Calculated properties

1. LaOS (I4/mmm, no. 139): HSE06 theoretical direct band gap 3.124 eV
2. FeO₁₃Pb₄Sb₃ (R3m, no. 160): r²SCAN+U mean Bader charge on lead atoms 1.39 e, mean Bader charge on iron atoms 1.99 e, mean Bader charge on antimony atoms 3.09 e, mean Bader charge on oxygen atoms -1.29 e
3. glaserite-type Cs₃Mo₂NaO₈, (0001) surface plane, top layer half a layer of Cs, then O, from the bulk band edges: r2SCAN surface electron affinity 1.70 eV
4. HgO₂Sr (R3̄m, no. 166), absolute temperature 300 K: r2SCAN heat-carrier mean free path (median) 85 nm, median velocity of the phonons responsible for heat conduction 2.2 km s⁻¹, median τ of heat-carrying phonons 39 ps
5. AlV2B2O8 (P21/c): HSE06 heat of formation -2.68 eV/atom
6. La3Ni4Ge2Si2 (Immm): r2SCAN N_5d(EF) of La in states/(eV·La atom) 0.77, N_4f(EF) of La in states/(eV·La atom) 0.084, N_3d(EF) of Ni in states/(eV·Ni atom) 0.69, N_4s(EF) of Ge in states/(eV·Ge atom) 0.016, N_4p(EF) of Ge in states/(eV·Ge atom) 0.56, N_3p(EF) of Si in states/(eV·Si atom) 0.53
7. STeTl₄ (C2/c, no. 15): r²SCAN+rVV10 normalized first moment of the occupied Te 5p projected density of states about the VBM -1.91 eV, number of electrons in occupied 3p states per S atom 4.6, normalized first moment of the occupied S 3p projected density of states about the VBM -2.20 eV
8. silicocarnotite-type Ca₃O₁₂Si₃Y₂: r2SCAN heat of formation -3.46 eV/atom